{"compound": "trigonal PtPd2Te3Se3", "space_group": "No. 156", "method": "r²SCAN", "volume of the unit cell (Z = 1) [Å³]": 205.3, "volume per atom [Å³]": 22.81}
{"compound": "trigonal Th2GeON", "space_group": "No. 156", "method": "r²SCAN", "unit cell volume [Å³]": 102.2, "number of atoms in the cell": 5}
{"compound": "hexagonal GdAl3O6", "space_group": "No. 176", "method": "PBE", "volume of the conventional unit cell (Z = 2) [Å³]": 213.4}
{"compound": "trigonal lithium hexafluorohafnate (Li2HfF6)", "space_group": "No. 162", "method": "rev-vdW-DF2", "volume of the unit cell [Å³]": 99.95, "number of atoms in the cell": 9, "volume per atom [Å³]": 11.11}
{"compound": "tetragonal Sn2C", "space_group": "No. 119", "method": "SG4", "cell volume V (Z = 4) [Å³]": 255.5}
{"compound": "rhombohedral IrRu6", "space_group": "No. 166", "method": "SevenNet-l3i5 (machine-learned potential)", "cell volume V (hexagonal axes, Z = 3) [Å³]": 294.3}
{"compound": "orthorhombic Ca5PdSn2", "space_group": "No. 69", "method": "r²SCAN", "cell volume V (64 atoms) [Å³]": 1913}
{"compound": "tetragonal Ti3Cu2", "space_group": "No. 139", "method": "PET-OMat-S (machine-learned potential)", "cell volume (10 atoms) [Å³]": 149.3, "volume per atom [Å³]": 14.93}
{"compound": "cubic tristrontium tungstate (Sr3WO6)", "space_group": "No. 225", "method": "r²SCAN", "unit cell volume (Z = 4) [Å³]": 613.6}
{"compound": "monoclinic Hf2PtS4Se2", "space_group": "No. 12", "method": "PET-MAD-S 1.6+D3(BJ) (machine-learned potential)", "conventional cell volume (18 atoms) [Å³]": 401.1}
{"compound": "rhombohedral CeY3Pa4C8", "space_group": "No. 166", "method": "HSE06", "volume of the conventional unit cell (hexagonal axes, 48 atoms) [Å³]": 792.5, "volume per atom [Å³]": 16.51}
{"compound": "tetragonal ZrCo2Ge3", "space_group": "No. 139", "method": "PET-OMat-S (machine-learned potential)", "unit cell volume [Å³]": 373.5, "number of atoms in the cell": 24}
{"compound": "W2S3Se", "space_group": "P3m1", "method": "PBE+D3(BJ)", "unit cell volume [Å³]": 107.8, "number of atoms in the cell": 6}
{"compound": "monoclinic SbAlO3", "space_group": "No. 8", "method": "HSE06", "volume of the unit cell (Z = 2) [Å³]": 119.7}
{"compound": "monoclinic Ti2Pt2CoCu3", "space_group": "No. 6", "method": "HSE06", "volume of the unit cell [Å³]": 106.8, "number of atoms in the cell": 8, "volume per atom [Å³]": 13.35}
{"compound": "monoclinic RbLiCdS2", "space_group": "No. 12", "method": "r²SCAN", "unit cell volume (20 atoms) [Å³]": 520.8}
{"compound": "orthorhombic Al2TaNbO8", "space_group": "No. 44", "method": "r²SCAN", "unit cell volume [Å³]": 247.5, "number of atoms in the cell": 24}
{"compound": "monoclinic Ag2As2S7", "space_group": "No. 12", "method": "PET-MAD-S 1.6 (machine-learned potential)", "cell volume [Å³]": 545.3, "number of atoms in the cell": 22}
{"compound": "ZrSe2", "space_group": "P63/mmc", "method": "GFN1-xTB (tight binding)", "remark": "doubtful: it relaxed to a cell whose proportions differ from the given one's by over 8%", "cell volume (Z = 2) [Å³]": 143.4}
{"compound": "hexagonal TiV2", "space_group": "No. 194", "method": "PBEsol", "unit-cell volume [Å³]": 171.8, "number of atoms in the cell": 12, "volume per atom [Å³]": 14.32}
{"compound": "CaRuO2Te", "space_group": "P4/mmm", "method": "SevenNet-l3i5 (machine-learned potential)", "unit cell volume [Å³]": 91.32, "number of formula units Z": 1}
{"compound": "tetragonal vanadyl molybdate (VMoO5)", "space_group": "No. 85", "method": "BEEF-vdW", "conventional cell volume [Å³]": 215.3, "number of atoms in the cell": 14}
{"compound": "BiRuSc2O6", "space_group": "R3", "method": "SevenNet-l3i5 (machine-learned potential)", "cell volume (hexagonal axes) [Å³]": 384.8, "number of formula units Z": 3}
{"compound": "orthorhombic SrAl2Se4", "space_group": "No. 66", "method": "CHGNet 0.3.0 (machine-learned potential)", "volume of the conventional unit cell [Å³]": 764.6, "number of atoms in the cell": 28}
{"compound": "tetragonal SrMg2Au4", "space_group": "No. 139", "method": "r²SCAN", "cell volume V [Å³]": 287.0, "number of atoms in the cell": 14, "volume per atom [Å³]": 20.50}
{"compound": "tetragonal BaLa2MnS5", "space_group": "No. 140", "method": "r²SCAN", "unit cell volume [Å³]": 889.2, "number of atoms in the cell": 36}
{"compound": "monoclinic BaTi2AlO6", "space_group": "No. 8", "method": "PBEsol", "unit cell volume [Å³]": 220.3, "number of formula units Z": 2, "volume per atom [Å³]": 11.02}
{"compound": "tetragonal Nb2VCr", "space_group": "No. 123", "method": "vdW-DF3-opt1", "unit-cell volume [Å³]": 59.59, "number of formula units Z": 1}
{"compound": "tetragonal LaPdAlGe2", "space_group": "No. 119", "method": "r²SCAN", "conventional cell volume (10 atoms) [Å³]": 195.9}
{"compound": "B6P5N", "space_group": "P31m", "method": "MACE-MPA-0 (machine-learned potential)", "volume of the unit cell [Å³]": 133.9, "number of atoms in the cell": 12}
{"compound": "DyCuSb2", "space_group": "P4/nmm", "method": "r²SCAN", "volume of the conventional unit cell [Å³]": 181.3, "number of atoms in the cell": 8, "volume per atom [Å³]": 22.66}
{"compound": "rhombohedral Ni4In2RhRuO12", "space_group": "No. 146", "method": "r²SCAN", "conventional cell volume (hexagonal axes) [Å³]": 630.6, "number of atoms in the cell": 60}